r2SCAN meta-GGA gives NV$_8$ [#136] (evaluated at temperature T = 600 K) a median free path (heat carriers) of 25 nm, a median speed (heat carriers) of 3.0 km/s and a median lifetime (heat carriers) of 9.4 ps.